HgNb2O6 (C2/m) was studied in r²SCAN+D4, where its conventional cell volume equals 243.5 Å³ and its number of formula units Z equals 2.
BiCl3 (P-3) was studied in HSE06+D3, where its conventional cell volume equals 209.4 Å³ and its number of atoms in the cell equals 8.
Within r²SCAN, RuAu7 (Fm-3m) is found to have a unit-cell volume (Z = 4) of 545.0 Å³.
Within r²SCAN, CsNa2Bi (Fm-3m) is found to have a conventional cell volume (Z = 4) of 553.3 Å³.
Within r²SCAN, AgBiSBr2 (Cmcm) is found to have a volume of the unit cell (20 atoms) of 531.2 Å³ and a volume per atom of 26.56 Å³.
Within GGA-PBEsol, wurtzite GaN (P63mc) is found to have a unit cell volume of 45.51 Å³, a number of atoms in the cell of 4 and a volume per atom of 11.38 Å³.
Ca2In2O5 (Cmcm) was studied in HSE, where its cell volume (36 atoms) equals 469.1 Å³.
Within DFT-LDA, pseudocubic Si3P4 (P-43m) is found to have a unit-cell volume of 124.6 Å³ and a number of atoms in the cell of 7.
Ni4Cu3Al7 (P3m1) was studied in MACE-MPA-0 (machine-learned potential), where its volume of the conventional unit cell (14 atoms) equals 191.5 Å³.
Rh5Au4 (I4/mmm) was studied in BEEF-vdW, where its unit cell volume equals 291.9 Å³, its number of atoms in the cell equals 18 and its volume per atom equals 16.22 Å³.
CaMnSnO4 (Pmc21) was studied in r²SCAN+U, where its cell volume V (Z = 4) equals 336.8 Å³.
Cd5S2Se2Te (Imm2) was studied in r²SCAN+rVV10, where its unit cell volume equals 562.5 Å³ and its number of formula units Z equals 2.